Crystal  Space group  Case  Functional  Remark  Result  measured
Ga2Te5  Cmc2_1  -  r2SCAN+rVV10  -  avg. Bader charge (Ga) 0.69 e; avg. Bader charge (Te) -0.27 e  -
interstitial F at the PtSi(110)/Si0.5Ge0.5(111) interface  -  impurity sheet density 1.25×10¹⁴ cm⁻²  r²SCAN  another sort of site lies lower; the Fermi level reaches a band edge; a lone dopant may differ; an idealized interface; this method failed its lab check  ΔφBn, doped minus clean interface -0.02 eV  -
Co4InSe8  I-4m2  sulfur atom occupying a selenium lattice site (SSe) (3-fold site), on 1 of 16 sublattice sites  HSE  -  DOS near EF (about ±0.4 eV) 0.324 states/eV per atom  -
Al2TiO5  Pnnm  -  r²SCAN  -  theoretical density 3.22 g/cm³; decomposition energy ΔEd (compound minus competing phases) 69 meV atom⁻¹; atomisation energy per atom 6.50 eV per atom  Al2TiO5 (orthorhombic, Cmcm): density 3.67 g/cm³ (298 K)
ZrGe–Ge(110) interface  -  -  r2SCAN with HSE06 band edges  -  n-type Schottky barrier height 0.64 eV; p-type Schottky barrier height 0.01 eV  -
SbPO2F6  P-1  -  SevenNet-l3i5+D3(BJ) (machine-learned potential)  -  lowest zone-centre optic mode frequency (negative when imaginary) 30.08 cm-1  -
Ag2CdSnS4  I-4  -  HSE  -  calculated direct gap Eg^dir 1.47 eV  -
BaTe2F10  C2/c  hydrogen interstitial (H_i), growth conditions giving the lowest defect formation energy  r2SCAN+rVV10 with HSE06 band edges  -  formation energy (EF = Eg/2) 1.38 eV  -
Sr2NiCuSb2  P-6m2  -  r2SCAN+rVV10  -  electron occupation of the 5p subshell per antimony atom 4.5; band center ε_5p − EF of occupied Sb states -2.51 eV  -
DyPS4  I41/acd  -  HSE  4f levels left out  calculated band gap Eg 3.21 eV  -
AgPd(CO3)2  P-1  -  r²SCAN  -  energy above the convex hull 34 meV atom⁻¹; atomisation energy per atom 4.89 eV per atom; theoretical density 4.93 g/cm³  -
NaP  P2_12_12_1  germanium atom occupying a phosphorus lattice site (GeP), 4a site at (0.15, 0.18, 0.12)  r2SCAN with HSE06 band edges  -  ZPL (e⁻ capture at q = 0) 0.90 eV; relaxation energy for electron capture in charge state 0 0.23 eV; avg. phonon energy (e⁻ capture at q = 0) 23 meV; Huang–Rhys factor (lower bound) for electron capture in the 0 charge state 9.8; classical electron capture barrier for charge state 0 0.51 eV; PL peak position for radiative electron capture by the 0 charge state 0.68 eV  -
W(110) in contact with NaF(110)  -  -  r2SCAN+rVV10  this method failed a lab check: a work of adhesion's change between two substrates  work of separation (WoS) 0.82 J/m²; effective work of adhesion min(W_sep, 2γ_metal) 0.82 J/m²; contact angle (CA) 142 deg  -
HfO2(010) [Pbca]/scheelite-type CaZnF4(001)  -  -  r2SCAN+rVV10 with HSE06 band edges  -  valence-band edge of HfO2 above that of CaZnF4 1.49 eV; conduction-band edge of HfO2 above that of CaZnF4 -0.323 eV  -
YScGa6  P4/mmm  -  r²SCAN  -  worst-axis resistivity scaling figure of merit ρ0 × λ 10.4 ×10⁻¹⁶ Ω m²  -
ordered In0.5Ga0.5Sb  I-42d  -  r2SCAN with spin–orbit coupling  The undoped crystal's own electrons and holes change the coefficient by 10 μV/K or more up to 10¹⁸ per cm³ at 300 K, up to 10¹⁹ at 600 K and up to 10¹⁹ at 900 K, and the second set's often at heavier doping and lower temperature too. Those values, of which some even have their sign reversed, hang on the gap, and on giving electrons and holes the same relaxation time. r2SCAN usually makes a gap too narrow. HSE06 gives these bands a gap of 0.39 eV  intrinsic S at room temperature (DOS scattering model) -92 μV/K; intrinsic S at T = 600 K (DOS scattering model) -40 μV/K; intrinsic S at T = 900 K (DOS scattering model) -33 μV/K  -
CoPd2Sn6  P2_1/c  -  r²SCAN  -  electron occupation of the 3d subshell per cobalt atom 8.0; band center ε_3d − EF of occupied Co states -1.81 eV; electron occupation of the 4d subshell per palladium atom 9.3; band center ε_4d − EF of occupied Pd states -3.56 eV; electron occupation of the 5s subshell per tin atom 1.5; band center ε_5s − EF of occupied Sn states -7.14 eV  -
Tc2Si  Pnma  spin-orbit: if heavy  r²SCAN  -  ω_log (r2SCAN, with any SOC correction) 15.3 meV; clean-limit London penetration depth (r2SCAN, with any spin-orbit correction) 78 nm; ξ0 (clean limit, r2SCAN + any SOC correction) 28 nm; r2SCAN pairing gap variation over the Fermi surface, with spin-orbit correction if any 27 %; λ × mean-squared phonon energy from r2SCAN (SOC correction included, if any) 341 meV²  -
Cr2V4O13  P21/c  -  r2SCAN+U shifted to the HSE06 gap  -  refractive index n for 589 nm light polarised at 40° to the c axis 2.17; real part of the refractive index at 589 nm with the electric field 27° off the a axis 2.18; index of refraction along b at a wavelength of 589 nm 2.21  -
C6H18O8P2Zn  C2/c  mobile electrons  r2SCAN with spin–orbit coupling  -  peak τ-scaled power factor σS²/τ at room temperature 6.0 ×10¹⁰ W/(m K² s); peak τ-scaled power factor σS²/τ at 600 K 12 ×10¹⁰ W/(m K² s); peak τ-scaled power factor σS²/τ at 900 K 16 ×10¹⁰ W/(m K² s)  -
Mg16GaAl12  I-43m  -  r²SCAN  -  Fermi-level density of states 0.33 per eV per atom  -
Hf3SSe3Te2  P3m1  -  HSE06+D3(BJ)  -  DOS near EF (about ±0.2 eV) 0.129 states/eV per atom  -
BeGeP2  I-42d  -  HSE06 with spin–orbit coupling  -  intrinsic S at T = 900 K (DOS scattering model) -125 μV/K  -
Tm2W3O12  Pba2  -  r2SCANh  4f levels left out  calculated band gap Eg 5.56 eV  -
CdMnBr4  R-3m  -  r2SCAN+U+rVV10  -  energy above the convex hull 3 meV atom⁻¹; theoretical density 4.84 g/cm³  -
Ra3ThS7  Imm2  -  r2SCAN+rVV10  -  zz component of the Th electric-field-gradient tensor in its principal axis system -13.1 ×10²¹ V/m²; EFG asymmetry parameter η at the Th site 0.42; magnitude of the Th quadrupole coupling constant 984 MHz; frequency of the uppermost Th NQR line 286 MHz  -
rhombohedral BaTiO3  R3m  copper atom occupying a titanium lattice site (CuTi)  DD-RSH-CAM  further charges may be stable  (2-/-) level relative to the valence band maximum 0.87 eV; (2-/-) level's depth below the conduction band minimum 4.35 eV; (3-/2-) level relative to the valence band maximum 4.53 eV; (3-/2-) level's depth below the conduction band minimum 0.69 eV  -
C6H16O4SSn  P-1  119Sn Mössbauer spectrum  r2SCAN+rVV10  -  chemical isomer shift of tin relative to SnO2 or CaSnO3 1.36 mm/s; quadrupolar splitting for Sn 4.43 mm/s; zz component of the Sn electric-field-gradient tensor in its principal axis system -53.2 ×10²¹ V/m²; EFG asymmetry parameter η at the Sn site 0.16  -
Hf4VS8Se2  Cm  freestanding sheet, N = 2 layers  r2SCAN+D3(BJ)  -  cleaving energy 0.36 J/m²  -
BaSr2Pt9  R-3m  -  r²SCAN  -  absorption cross section per unit volume of a small sphere in water from 400 to 700 nm 16 μm²/μm³; absorption cross section per unit volume of a small sphere in water from 700 to 1350 nm 4.2 μm²/μm³  -
BaNiBiAs  P4/nmm  -  r2SCAN+rVV10  -  interband imaginary permittivity ε″ at 3 eV 5.7; interband imaginary permittivity ε″ at 5 eV 6.7  -
K6SrCl8  Fm-3m  -  r2SCAN+rVV10  -  avg. Bader charge (K) 0.85 e; avg. Bader charge (Sr) 1.60 e; avg. Bader charge (Cl) -0.84 e  -